Computed values

Mg2HgZnS4 (I-42m) (at 300 K) was studied in DFT-r2SCAN, where its frequency below which phonons contribute 50% of κ_L equals 31 cm^-1 and its frequency below which phonons contribute 90% of κ_L equals 144 cm^-1.
Sc3RuC4 (#12) was studied in DFT-r2SCAN, where its elastic constant C11 equals 380 GPa, its elastic constant C12 equals 134 GPa, its elastic constant C13 equals 86.4 GPa, its elastic constant C22 equals 405 GPa, its elastic constant C23 equals 136 GPa and its elastic constant C33 equals 276 GPa.
NbP4O12 (#15) was studied in r²SCAN shifted to the HSE06 gap, where its calculated absorption onset energy minus bandgap equals 0.07 eV, its energy at which direct absorption first reaches 10 per micrometre equals 5.48 eV, its direct optical absorption coefficient α at λ = 589 nm equals 0.00 per μm and its η_max of an ideal 0.5 μm thick solar cell (direct transitions only) equals 4.1 %.
Within DFT-r2SCAN, Fr3(SO4)2 (#12) is found to have a hole effective mass along a direction 16° from [10−1] of 7.5 m₀ and a [101] hole mass of 19 m₀.
EuCuOSe (#129) was studied in DFT-r2SCAN, where its closest Eu–O contact distance equals 2.29 Å and its closest Cu–Se contact distance equals 2.48 Å.
Within r²SCAN with HSE06 band edges, Ti_Al in B3 aluminum arsenide (in the growth that favours it most) is found to have a defect formation energy with E_F halfway between the VBM and CBM of 1.72 eV.
Nb2FeCo3Sb3 (#44) was studied in DFT-r2SCAN, where its bulk modulus B equals 156 GPa.
Holes in magnesium scandium selenide spinel was studied in r²SCAN+SOC, where its maximum PF/τ at 300 K equals 6.5 ×10¹⁰ W/(m K² s), its maximum PF/τ at 600 K equals 17 ×10¹⁰ W/(m K² s) and its maximum PF/τ at 900 K equals 30 ×10¹⁰ W/(m K² s).